First-principles data

Compound, Symmetry, System, Method, Remark, Result, experimental value
triclinic Cu8Te6F9, No. 1, no spin, r²SCAN+rVV10, -, formation energy -1.1 eV/atom, -
Li2CdSiSe4, I-4, -2.4% uniaxial strain along [100], DFT (PBEsol), -, volume 24 Å³/atom, -
trigonal Gd3As2Bi, No. 164, -, DFT (PBEsol), -, elastic constant C13 54.06 GPa; elastic constant C33 106.0 GPa; elastic constant C44 60.26 GPa; largest spin moment on one atom 6.980 μB; Poisson's ratio (Hill average) 0.261; longitudinal speed of sound in a polycrystal 3.754 km/s, -
TiZr3SSe7, P3m1, -, N12, doubtful: it includes the strain energy of another functional's geometry, formation energy -1.2 eV/atom, -
orthorhombic CaOs4Si2, No. 65, Mössbauer signal from 189Os nuclei, r2SCAN meta-GGA, -, mean isomer shift against a source of ¹⁸⁹Ir -0.39 mm/s, -
Sr2OsH6, Fm-3m, "(331) surface, ending in 2 H over SrH", r2SCAN meta-GGA, -, outer atoms move out from slab middle (H) -0.12 Å, -
orthorhombic Ca5GeSb2, No. 62, -, r²SCAN+rVV10, -, electron effective mass 0.81 m_e, -
monoclinic SrCaI4, No. 10, -2% biaxial strain in the (100) plane, HSE06+D3, -, calculated band gap 4.7 eV, -
Zr2PdAu3Al2, P3m1, -, r2SCAN meta-GGA, -, bulk modulus 151 GPa, -
hexagonal LaAuSn, No. 186, -, r2SCAN meta-GGA, -, "rms displacement at 298 K (La, c) 0.089 Å; rms displacement at 298 K (La, perpendicular to c) 0.103 Å; rms displacement at 298 K (Au, c) 0.205 Å; rms displacement at 298 K (Au, perpendicular to c) 0.095 Å; rms displacement at 298 K (Sn, c) 0.115 Å; rms displacement at 298 K (Sn, perpendicular to c) 0.086 Å", -
orthorhombic La5As4P, No. 71, -, r²SCAN+rVV10, -, elastic constant (C44) 33.3 GPa; elastic constant (C55) 71.5 GPa; elastic constant (C66) 33.4 GPa, -
orthorhombic La5Mn3N8, No. 47, -, r2SCAN meta-GGA, -, calculated band gap 0.0 eV, -
tetragonal LaTaO4, No. 88, -, r2SCAN meta-GGA, -, electron mass (in the ab plane) 2.4 m_e; electron mass (along c) 16 m_e, -
orthorhombic BaMgGaAl2, No. 44, -, r2SCAN meta-GGA, -, states at the Fermi level 0.36 per eV per atom, -
glassy Sb32Si7Te61, -, -, r²SCAN with HSE06's shift, a learned potential made the glass, refractive index at 1550 nm 4.475, -
"F-43m InSb(110) on P-4m2 HgCdTe2(100) [zincblende (110)], fit 2", -, -, r²SCAN+rVV10, not checked against measurements, valence offset (film less substrate) 0.38 eV; conduction offset (film less substrate) 0.21 eV, -
monoclinic Cu2CdSiSe2S2, No. 5, at 300 K, r2SCAN meta-GGA, -, lattice thermal conductivity within one 100 nm grain (a) 1.4 W/(m K); lattice thermal conductivity within one 100 nm grain (b) 1.6 W/(m K); lattice thermal conductivity within one 100 nm grain (c) 1.7 W/(m K), -
coesite (SiO2), -, -1.6% biaxial strain in the (010) plane, HSE06 hybrid DFT, -, lattice constant a 7.077 Å; lattice constant b 12.52 Å; lattice constant c 7.064 Å; density 2.943 g/cm³; mean distance to the nearest neighbour 1.605 Å; shortest distance from Si to its first shell of neighbours 1.597 Å, "SiO2 (coesite, C2/c): a = 7.143, c = 12.36 Å (296 K, monoclinic setting with gamma = 120 deg, X-ray diffraction, on the paper's own axes); unstrained SiO2 (α tridymite, C2/c): density 2270 kg/m³"
CaNiGaSi, R3m, -, r2SCAN meta-GGA, -, nearest neighbours (Ni–Si) 2.30 Å; nearest neighbours (Ni–Ga) 2.51 Å; nearest neighbours (Ca–Si) 3.06 Å, -
tetragonal BaPb3O4, No. 107, "+1.5% uniaxial strain along [100], other dimensions held", r2SCAN meta-GGA, -, lowest optical phonon at the zone centre (negative if imaginary) 58.66 cm⁻¹; mean electronic relative permittivity 5.310; long-wavelength refractive index (mean over directions) 2.304, -
cubic Pt3Se4, No. 227, -, r2SCAN meta-GGA, -, absorption of a small sphere in water (400 to 700 nm) 19 μm²/μm³; absorption of a small sphere in water (700 to 1350 nm) 3.6 μm²/μm³, -
orthorhombic TiRuGe, No. 46, -, r²SCAN+SOC, "The undoped crystal's own electrons and holes change the coefficient by 10 μV/K or more up to 10²¹ per cm³ at 300 K, up to 10²¹ at 600 K and up to 10²¹ at 900 K, and the second set's often at heavier doping and lower temperature too. Those values, of which some even have their sign reversed, hang on the overlap, and on giving electrons and holes the same relaxation time. HSE06 gives these bands no gap", "undoped conductivity over relaxation time (c, 300 K) 32 ×10¹⁸ per Ω m s; undoped conductivity over relaxation time (c, 600 K) 31 ×10¹⁸ per Ω m s; undoped conductivity over relaxation time (c, 900 K) 30 ×10¹⁸ per Ω m s", -
rhombohedral Bi16Te3, No. 166, -, r²SCAN+rVV10, -, states at the Fermi level per eV per atom of its element (Bi 6s) 0.007; states at the Fermi level per eV per atom of its element (Bi 6p) 0.061; states at the Fermi level per eV per atom of its element (Te 5s) 0.011; states at the Fermi level per eV per atom of its element (Te 5p) 0.018, -
rhombohedral ZrTi2Se6, No. 148, +1.5% biaxial strain in the (0001) plane, r²SCAN+D3(BJ), -, volume 24 Å³/atom, -